When Ru2ZnGa2 [P4/mbm] is calculated with DFT (r2SCAN), the absorption cross section per unit volume of a small sphere in water from 400 to 700 nm is 15 μm²/μm³ and the absorption cross section per unit volume of a small sphere in water from 700 to 1350 nm is 3.5 μm²/μm³.
When IrCuZn4 [Cmcm] is calculated with DFT (r2SCAN), the absorption cross section per unit volume of a small sphere in water from 400 to 700 nm is 16 μm²/μm³ and the absorption cross section per unit volume of a small sphere in water from 700 to 1350 nm is 5.2 μm²/μm³.
We ran DFT (r2SCAN) on BaMgZn2Ga [Imm2] and found that its absorption cross section per unit volume of a small sphere in water from 400 to 700 nm is 18 μm²/μm³ and its absorption cross section per unit volume of a small sphere in water from 700 to 1350 nm is 6.2 μm²/μm³.
When Ni2Rh5Pt [I4/mmm] is calculated with DFT (r2SCAN), the absorption cross section per unit volume of a small sphere in water from 400 to 700 nm is 8.1 μm²/μm³ and the absorption cross section per unit volume of a small sphere in water from 700 to 1350 nm is 1.9 μm²/μm³.
We ran DFT (r2SCAN) on Ca2NiZn2 [Ibam] and found that its absorption cross section per unit volume of a small sphere in water from 400 to 700 nm is 29 μm²/μm³ and its absorption cross section per unit volume of a small sphere in water from 700 to 1350 nm is 6.3 μm²/μm³.
We ran DFT (r2SCAN) on Hf2FeRh [Fm-3m] and found that its absorption cross section per unit volume of a small sphere in water from 400 to 700 nm is 15 μm²/μm³ and its absorption cross section per unit volume of a small sphere in water from 700 to 1350 nm is 5.9 μm²/μm³.
We ran DFT (r2SCAN) on SrMgPdZn2 [Imm2] and found that its absorption cross section per unit volume of a small sphere in water from 400 to 700 nm is 28 μm²/μm³ and its absorption cross section per unit volume of a small sphere in water from 700 to 1350 nm is 3.1 μm²/μm³.
We ran DFT (r2SCAN) on Ba4CaTa3O12 [Im-3m] and found that its absorption cross section per unit volume of a small sphere in water from 400 to 700 nm is 1.1 μm²/μm³ and its absorption cross section per unit volume of a small sphere in water from 700 to 1350 nm is 2.6 μm²/μm³.
We ran DFT (r2SCAN) on La2Rh4BiAs3 [P-4m2] and found that its absorption cross section per unit volume of a small sphere in water from 400 to 700 nm is 16 μm²/μm³ and its absorption cross section per unit volume of a small sphere in water from 700 to 1350 nm is 6.1 μm²/μm³.
We ran DFT (r2SCAN) on CrMnCo2 [P4/mmm] and found that its absorption cross section per unit volume of a small sphere in water from 400 to 700 nm is 9.3 μm²/μm³ and its absorption cross section per unit volume of a small sphere in water from 700 to 1350 nm is 3.2 μm²/μm³.
We ran DFT (r2SCAN) on La3Pt4Ga2 [C2/m] and found that its absorption cross section per unit volume of a small sphere in water from 400 to 700 nm is 17 μm²/μm³ and its absorption cross section per unit volume of a small sphere in water from 700 to 1350 nm is 6.2 μm²/μm³.
We ran DFT (r2SCAN) on FeRh4Ir4 [I4/mmm] and found that its absorption cross section per unit volume of a small sphere in water from 400 to 700 nm is 6.8 μm²/μm³ and its absorption cross section per unit volume of a small sphere in water from 700 to 1350 nm is 1.6 μm²/μm³.
When ThRh2Si2 [I4/mmm] is calculated with DFT (r2SCAN), the absorption cross section per unit volume of a small sphere in water from 400 to 700 nm is 17 μm²/μm³ and the absorption cross section per unit volume of a small sphere in water from 700 to 1350 nm is 6.1 μm²/μm³.
We ran DFT (r2SCAN) on K3Zn2F9 [P-3m1] and found that its absorption cross section per unit volume of a small sphere in water from 400 to 700 nm is 8.8 μm²/μm³ and its absorption cross section per unit volume of a small sphere in water from 700 to 1350 nm is 20 μm²/μm³.
When Ag4SiTe5 [I4] is calculated with r²SCAN+rVV10, the absorption cross section per unit volume of a small sphere in water from 400 to 700 nm is 17 μm²/μm³ and the absorption cross section per unit volume of a small sphere in water from 700 to 1350 nm is 9.4 μm²/μm³.
When Y5MgIn6 [Immm] is calculated with DFT (r2SCAN), the absorption cross section per unit volume of a small sphere in water from 400 to 700 nm is 15 μm²/μm³ and the absorption cross section per unit volume of a small sphere in water from 700 to 1350 nm is 6.0 μm²/μm³.
We ran DFT (r2SCAN) on Tb2Ir3Ge5 [Ibam] and found that its absorption cross section per unit volume of a small sphere in water from 400 to 700 nm is 12 μm²/μm³ and its absorption cross section per unit volume of a small sphere in water from 700 to 1350 nm is 6.4 μm²/μm³.
When Mg3Ag2Sn [P4/mmm] is calculated with DFT (r2SCAN), the absorption cross section per unit volume of a small sphere in water from 400 to 700 nm is 11 μm²/μm³ and the absorption cross section per unit volume of a small sphere in water from 700 to 1350 nm is 1.7 μm²/μm³.
We ran DFT (r2SCAN) on Ta10Ga6B [P-31m] and found that its absorption cross section per unit volume of a small sphere in water from 400 to 700 nm is 12 μm²/μm³ and its absorption cross section per unit volume of a small sphere in water from 700 to 1350 nm is 4.8 μm²/μm³.
We ran DFT (r2SCAN) on Y3Mg3IrPtCu [P-6] and found that its absorption cross section per unit volume of a small sphere in water from 400 to 700 nm is 19 μm²/μm³ and its absorption cross section per unit volume of a small sphere in water from 700 to 1350 nm is 5.7 μm²/μm³.
We ran DFT (r2SCAN) on Ta3Rh5 [Cmmm] and found that its absorption cross section per unit volume of a small sphere in water from 400 to 700 nm is 8.9 μm²/μm³ and its absorption cross section per unit volume of a small sphere in water from 700 to 1350 nm is 4.0 μm²/μm³.
When Y2Ru5GeB2 [P4/mbm] is calculated with DFT (r2SCAN), the absorption cross section per unit volume of a small sphere in water from 400 to 700 nm is 12 μm²/μm³ and the absorption cross section per unit volume of a small sphere in water from 700 to 1350 nm is 7.1 μm²/μm³.
When Mg2PtZn3 [R-3m] is calculated with DFT (r2SCAN), the absorption cross section per unit volume of a small sphere in water from 400 to 700 nm is 15 μm²/μm³ and the absorption cross section per unit volume of a small sphere in water from 700 to 1350 nm is 4.3 μm²/μm³.
When V4AlSiC2 [P-6m2] is calculated with DFT (r2SCAN), the absorption cross section per unit volume of a small sphere in water from 400 to 700 nm is 13 μm²/μm³ and the absorption cross section per unit volume of a small sphere in water from 700 to 1350 nm is 5.5 μm²/μm³.
When Ba3Ag2As4 [C2/m] is calculated with r²SCAN+rVV10, the absorption cross section per unit volume of a small sphere in water from 400 to 700 nm is 14 μm²/μm³ and the absorption cross section per unit volume of a small sphere in water from 700 to 1350 nm is 6.6 μm²/μm³.
When SrNiZnGe2 [I-4m2] is calculated with DFT (r2SCAN), the absorption cross section per unit volume of a small sphere in water from 400 to 700 nm is 14 μm²/μm³ and the absorption cross section per unit volume of a small sphere in water from 700 to 1350 nm is 11 μm²/μm³.
We ran DFT (r2SCAN) on Y3Mg2Ir2PtZn [Amm2] and found that its absorption cross section per unit volume of a small sphere in water from 400 to 700 nm is 16 μm²/μm³ and its absorption cross section per unit volume of a small sphere in water from 700 to 1350 nm is 4.4 μm²/μm³.
We ran DFT (r2SCAN) on MoMnInC [P-3m1] and found that its absorption cross section per unit volume of a small sphere in water from 400 to 700 nm is 11 μm²/μm³ and its absorption cross section per unit volume of a small sphere in water from 700 to 1350 nm is 3.7 μm²/μm³.
We ran DFT (r2SCAN) on CaAg6Ge2 [P4/mmm] and found that its absorption cross section per unit volume of a small sphere in water from 400 to 700 nm is 21 μm²/μm³ and its absorption cross section per unit volume of a small sphere in water from 700 to 1350 nm is 6.3 μm²/μm³.
When Sc3AuAl3Si2 [P-62m] is calculated with DFT (r2SCAN), the absorption cross section per unit volume of a small sphere in water from 400 to 700 nm is 12 μm²/μm³ and the absorption cross section per unit volume of a small sphere in water from 700 to 1350 nm is 5.3 μm²/μm³.
When VW14Mo [Cmmm] is calculated with DFT (r2SCAN), the absorption cross section per unit volume of a small sphere in water from 400 to 700 nm is 11 μm²/μm³ and the absorption cross section per unit volume of a small sphere in water from 700 to 1350 nm is 4.8 μm²/μm³.
When La2IrZn3 [Cm] is calculated with DFT (r2SCAN), the absorption cross section per unit volume of a small sphere in water from 400 to 700 nm is 16 μm²/μm³ and the absorption cross section per unit volume of a small sphere in water from 700 to 1350 nm is 4.9 μm²/μm³.